Simulation summary

Formula, Space group, Case, Theory, Mean transverse strain [%]
ω-Ti, -, +0.75% uniaxial strain parallel to [0001], DFT (r2SCAN), -0.133
MgZn₄STe₄, "I-4m2, no. 119", +4.5% uniaxial strain parallel to [110], hybrid DFT (HSE06), -1.557
Pd₅SnPb, "P4/mmm, no. 123", +1% uniaxial strain parallel to [001], DFT (r2SCAN), -0.396
MoP, P-6m2, +1.6% uniaxial strain along [1-100], DFT (r2SCAN), -0.372